Calculated properties

At the r2SCAN+U level, monoclinic Li2MnSiO4 (space group Pc, No. 7) (calculated at 600 K) shows a lattice thermal conductivity (κl) along [100] of 4.1 W m-1 K-1, a κL along b of 3.3 W m-1 K-1 and a lattice part of the thermal conductivity along c of 3.7 W m-1 K-1.